DFT results

## Ac3Co2NbO9 (space group P2_1/c)
r2SCAN+U results
total magnetic moment: 0.00 μB/formula unit